First-principles data

SevenNet-l3i5 (machine-learned potential) predicts that Cr3W (C2/m) has a cell volume V of 101.6 Å³, a number of atoms in the cell of 8 and a volume per atom of 12.70 Å³.